Simulation summary

CaPdAgZn in R3m by r²SCAN => lightness (L*) 84, CIE a* -1, CIE 1976 b* coordinate 17, C* 17
In2 Sr1 Y1 in P4/mmm, #123 by r²SCAN => average net Bader charge per Sr atom 1.24 e, average net Bader charge per Y atom 1.47 e, average net Bader charge per In atom -1.35 e
Ga4 O7 Sn1 in Pmn21, #31, holes by HSE06+SOC => thermoelectric power at room temperature and a carrier density of 1e+18 cm⁻³ 659 μV/K, thermoelectric power at room temperature and a carrier density of 1e+19 cm⁻³ 462 μV/K, thermoelectric power at room temperature and a carrier density of 1e+20 cm⁻³ 274 μV/K, thermoelectric power at room temperature and a carrier density of 1e+21 cm⁻³ 134 μV/K
Mn2IrGe in P4/mmm by r²SCAN => resistivity × MFP, worst axis 24.1 ×10⁻¹⁶ Ω m²
C6H14Cl4N2Pd in P-1 by r2SCAN+rVV10 => computed min. direct gap 1.83 eV
cooperite (platinum(II) sulfide) by r²SCAN => E above hull 0.0 meV atom⁻¹, atomisation energy per atom 4.86 eV atom⁻¹, crystal density 10.1 g/cc, ΔH_f (incl. SOC) -0.517 eV atom⁻¹; vs lab value: cohesive energy 921 kJ/mol (heats of formation), density 10.25 g/cm³, formation enthalpy -20.18 kcal/mol (298 K)
Mn1 O10 P2 V2 in P21/c, #14 by r2SCAN+U => energy separation to the next valence band of the same spin 0.00 eV
Ba3FeSn2O9 in P-3m1 by r2SCAN+U => K_0 149 GPa